LaVF7 [P21/c] was studied in r²SCAN+U+rVV10 (remark: the magnetic order is undecided), where its magnetic moment equals 1.00 μB per formula unit.
NaSbO2(OH)2 [C2/m] was studied in r²SCAN+rVV10, where its magnetic moment equals 0.00 μB per formula unit.
Within r2SCAN, Co2Si [Amm2] is found to have a magnetic moment of 2.21 μB per formula unit.
SbO2F [Pnma] was studied in r2SCAN, where its magnetic moment equals 0.00 μB per formula unit.
GaTi21O11 [R3m] was studied in r2SCAN, where its magnetic moment equals 0.00 μB per formula unit.
Cr3As2O8 [P-1] was studied in PBEsol (remark: not the ground state), where its magnetic moment equals 12.00 μB per formula unit.
K2Ba2Pt [R-3m] was studied in r2SCAN, where its magnetic moment equals 0.00 μB per formula unit.
Within r²SCAN+rVV10, Pb2RuSnO6 [I4/m] (remark: another spin order may be lower) is found to have a magnetic moment of 2.01 μB per formula unit.